First-principles data

crystal & symmetry & functional & shear modulus (Hill average) [GPa] & Young's modulus (Hill average) [GPa] & elastic constant C11 [GPa] & elastic constant C12 [GPa] & elastic constant C13 [GPa] & elastic constant C33 [GPa] \\
\hline
MgTi2Mo & P4/mmm & PET-OMAD-S (machine-learned potential) & 37.40 & 98.22 & 172.2 & 80.07 & 62.20 & 89.76 \\